compound  space group  theory  energy of formation [eV per atom]
TlZnP3O9  Pbcm  DFT (r2SCAN)  -2.14